Q: What does r²SCAN give for SnCuNb2 [P4/mmm]?
A: The ħω_p (intraband, unscreened) is 5.14 eV, the lowest principal unscreened plasma frequency is 4.75 eV, the lowest plasmon energy ħω_pl is 17.28 eV, the solar absorptance of an opaque sample is 41 %, the visible transmittance T_vis at a film thickness of 10 nm is 26 % and the hyperbolic bandwidth is 0.00 eV.